Calculated properties

r²SCAN run on RhNiS4 (P21/c) finished: largest magnetic moment from the spin density integrated over an atomic sphere = 1.07 μB, splitting between spin-up and spin-down bands averaged over the top 1 eV of filled states = 0.106 eV, avg. spin splitting (CBM to CBM + 1 eV) = 0.057 eV, max. current spin polarization P_max = 23 %, total energy of the lowest non-AM ordering minus that of the lowest AM ordering = 4.6 meV per magnetic atom